Within r2SCAN meta-GGA, Ni2 Pt1 (space group P-1, #2) is found to have an energy above the ground-state hull of 27 meV per atom, an atomisation energy per atom of 5.07 eV atom⁻¹, a Fermi-level density of states of 1.16 per eV per atom, a bare Sommerfeld coefficient of 8.22 mJ/(mol K²), a theoretical density of 14.04 g/cc and an E<sub>form</sub> (SOC) of -0.074 eV atom⁻¹.
Cu2 Rh1 Ti1 (space group I4/mmm, #139) was studied in r2SCAN meta-GGA, where its energy above the ground-state hull equals 0.0 meV per atom, its atomisation energy per atom equals 4.89 eV atom⁻¹, its Fermi-level density of states equals 0.43 per eV per atom, its bare Sommerfeld coefficient equals 4.04 mJ/(mol K²) and its theoretical density equals 8.89 g/cc.
Fe10 Sc1 Zr1 (space group Pmmm, #47) was studied in r2SCAN meta-GGA, where its energy above the ground-state hull equals 95 meV per atom, its atomisation energy per atom equals 4.71 eV atom⁻¹, its Fermi-level density of states equals 0.52 per eV per atom, its bare Sommerfeld coefficient equals 14.6 mJ/(mol K²) and its theoretical density equals 6.92 g/cc.
Within r2SCAN meta-GGA, Mn4CoPt15 (space group P4/mmm) is found to have an energy above the ground-state hull of 2 meV per atom, an atomisation energy per atom of 5.58 eV atom⁻¹, a Fermi-level density of states of 0.76 per eV per atom, a bare Sommerfeld coefficient of 35.8 mJ/(mol K²), a theoretical density of 17.92 g/cc and an E<sub>form</sub> (SOC) of -0.413 eV atom⁻¹.
Hf1 Mo1 Nb1 (space group Amm2, #38) was studied in r2SCAN meta-GGA, where its energy above the ground-state hull equals 25 meV per atom, its atomisation energy per atom equals 6.21 eV atom⁻¹, its Fermi-level density of states equals 0.90 per eV per atom, its bare Sommerfeld coefficient equals 6.36 mJ/(mol K²), its theoretical density equals 10.82 g/cc and its E<sub>form</sub> (SOC) equals -0.073 eV atom⁻¹.
Al1 Re2 (space group I4/mmm, #139) was studied in r2SCAN meta-GGA, where its energy above the ground-state hull equals 0.0 meV per atom, its atomisation energy per atom equals 6.53 eV atom⁻¹, its Fermi-level density of states equals 0.46 per eV per atom, its bare Sommerfeld coefficient equals 3.24 mJ/(mol K²), its theoretical density equals 15.57 g/cc and its E<sub>form</sub> (SOC) equals -0.268 eV atom⁻¹.
Within r2SCAN meta-GGA, C2 S3 Te1 Y6 (space group C2/m, #12) is found to have an energy above the ground-state hull of 79 meV per atom, an atomisation energy per atom of 5.87 eV atom⁻¹, a Fermi-level density of states of 0.30 per eV per atom, a bare Sommerfeld coefficient of 8.4 mJ/(mol K²), a theoretical density of 5.09 g/cc and an E<sub>form</sub> (SOC) of -1.608 eV atom⁻¹.
Within r2SCAN meta-GGA, Pd1 Zn2 Zr3 (space group P4/mmm, #123) is found to have an energy above the ground-state hull of 44 meV per atom, an atomisation energy per atom of 4.42 eV atom⁻¹, a Fermi-level density of states of 0.64 per eV per atom, a bare Sommerfeld coefficient of 9.06 mJ/(mol K²) and a theoretical density of 7.67 g/cc.
Within r2SCAN+rVV10, K2AgEuCl6 (space group R-3m) is found to have an energy above the ground-state hull of 83 meV per atom, an atomisation energy per atom of 3.50 eV atom⁻¹, a Fermi-level density of states of 0.34 per eV per atom, a bare Sommerfeld coefficient of 7.9 mJ/(mol K²) and a theoretical density of 3.06 g/cc.
Al2 Zr3 (space group P4<sub>2</sub>/mnm, #136) was studied in r2SCAN meta-GGA, where its energy above the ground-state hull equals 37 meV per atom, its atomisation energy per atom equals 5.29 eV atom⁻¹, its Fermi-level density of states equals 1.03 per eV per atom, its bare Sommerfeld coefficient equals 12.10 mJ/(mol K²) and its theoretical density equals 5.32 g/cc. Measurements on Al2 Zr3 (P42/mnm) find a density of 5.34 g/cm³ (X-ray density).
Within r2SCAN meta-GGA, La23Mg4Rh7 (space group P63mc) is found to have an energy above the ground-state hull of 0.0 meV per atom, an atomisation energy per atom of 4.42 eV atom⁻¹, a Fermi-level density of states of 1.02 per eV per atom, a bare Sommerfeld coefficient of 81.9 mJ/(mol K²) and a theoretical density of 6.38 g/cc.
Cl9 Cu2 Pu1 Rb3 (space group C2/m, #12) was studied in r2SCAN+rVV10, where its energy above the ground-state hull equals 30 meV per atom, its atomisation energy per atom equals 3.61 eV atom⁻¹, its Fermi-level density of states equals 0.24 per eV per atom, its bare Sommerfeld coefficient equals 8.5 mJ/(mol K²), its theoretical density equals 4.01 g/cc and its E<sub>form</sub> (SOC) equals -1.851 eV atom⁻¹.
Si2 Y3 (space group P4/mbm, #127) was studied in r2SCAN meta-GGA, where its energy above the ground-state hull equals 29 meV per atom, its atomisation energy per atom equals 5.12 eV atom⁻¹, its Fermi-level density of states equals 0.50 per eV per atom, its bare Sommerfeld coefficient equals 5.85 mJ/(mol K²) and its theoretical density equals 4.49 g/cc.
La2 Ni1 Rh1 Sn4 (space group Amm2, #38) was studied in r2SCAN meta-GGA, where its energy above the ground-state hull equals 0.0 meV per atom, its atomisation energy per atom equals 4.65 eV atom⁻¹, its Fermi-level density of states equals 0.46 per eV per atom, its bare Sommerfeld coefficient equals 8.56 mJ/(mol K²), its theoretical density equals 7.83 g/cc and its E<sub>form</sub> (SOC) equals -0.771 eV atom⁻¹.
Fe1 Hf1 Mn1 Ta1 (space group P4mm, #99) was studied in r2SCAN meta-GGA, where its energy above the ground-state hull equals 82 meV per atom, its atomisation energy per atom equals 5.64 eV atom⁻¹, its Fermi-level density of states equals 0.25 per eV per atom, its bare Sommerfeld coefficient equals 2.32 mJ/(mol K²), its theoretical density equals 13.23 g/cc and its E<sub>form</sub> (SOC) equals -0.101 eV atom⁻¹.
Within r2SCAN meta-GGA, Co1 La4 Mg3 (space group P4/mmm, #123) is found to have an energy above the ground-state hull of 41 meV per atom, an atomisation energy per atom of 3.27 eV atom⁻¹, a Fermi-level density of states of 0.76 per eV per atom, a bare Sommerfeld coefficient of 14.24 mJ/(mol K²) and a theoretical density of 4.85 g/cc.
Within r2SCAN+rVV10, Ba1 Bi1 Sn2 (space group Cmcm, #63) is found to have an energy above the ground-state hull of 113 meV per atom, an atomisation energy per atom of 3.39 eV atom⁻¹, a Fermi-level density of states of 0.57 per eV per atom, a bare Sommerfeld coefficient of 5.40 mJ/(mol K²), a theoretical density of 7.41 g/cc and an E<sub>form</sub> (SOC) of -0.474 eV atom⁻¹.
Within r2SCAN meta-GGA, Ca2RuCu3Ge4 (space group P-4m2) is found to have an energy above the ground-state hull of 59 meV per atom, an atomisation energy per atom of 4.16 eV atom⁻¹, a Fermi-level density of states of 0.49 per eV per atom, a bare Sommerfeld coefficient of 11.6 mJ/(mol K²) and a theoretical density of 6.36 g/cc.
Ag4 Al2 La1 Zn1 (space group R-3m, #166) was studied in r2SCAN meta-GGA, where its energy above the ground-state hull equals 113 meV per atom, its atomisation energy per atom equals 3.19 eV atom⁻¹, its Fermi-level density of states equals 0.42 per eV per atom, its bare Sommerfeld coefficient equals 8.00 mJ/(mol K²) and its theoretical density equals 7.31 g/cc.
Cr3MnIr12 (space group P4/mmm) was studied in r2SCAN meta-GGA, where its energy above the ground-state hull equals 1 meV per atom, its atomisation energy per atom equals 6.45 eV atom⁻¹, its Fermi-level density of states equals 0.67 per eV per atom, its bare Sommerfeld coefficient equals 25.4 mJ/(mol K²), its theoretical density equals 18.93 g/cc and its E<sub>form</sub> (SOC) equals -0.253 eV atom⁻¹.
Within r2SCAN meta-GGA, Ca3 Hf2 P6 Zr1 (space group C2/m, #12) is found to have an energy above the ground-state hull of 0.0 meV per atom, an atomisation energy per atom of 5.21 eV atom⁻¹, a Fermi-level density of states of 0.11 per eV per atom, a bare Sommerfeld coefficient of 3.0 mJ/(mol K²), a theoretical density of 4.96 g/cc and an E<sub>form</sub> (SOC) of -1.463 eV atom⁻¹.
Within r2SCAN meta-GGA, Pd4 Si1 (space group P4/nbm, #125) is found to have an energy above the ground-state hull of 39 meV per atom, an atomisation energy per atom of 4.67 eV atom⁻¹, a Fermi-level density of states of 0.40 per eV per atom, a bare Sommerfeld coefficient of 4.70 mJ/(mol K²) and a theoretical density of 10.03 g/cc. When Pd4 Si1 (amorphous) is measured, the Sommerfeld coefficient is 1.55 ×10⁻⁴ k_B/K per atom (specific heat) and the density is 10.25 g/cm³.
Au1 Mg1 Sc1 (space group P-62m, #189) was studied in r2SCAN meta-GGA, where its energy above the ground-state hull equals 22 meV per atom, its atomisation energy per atom equals 3.70 eV atom⁻¹, its Fermi-level density of states equals 0.79 per eV per atom, its bare Sommerfeld coefficient equals 5.55 mJ/(mol K²), its theoretical density equals 7.34 g/cc and its E<sub>form</sub> (SOC) equals -0.681 eV atom⁻¹.
Ba1 La1 Mn1 S4 (space group Cmcm, #63) was studied in r2SCAN meta-GGA, where its energy above the ground-state hull equals 68 meV per atom, its atomisation energy per atom equals 4.89 eV atom⁻¹, its Fermi-level density of states equals 0.13 per eV per atom, its bare Sommerfeld coefficient equals 2.10 mJ/(mol K²) and its theoretical density equals 4.59 g/cc.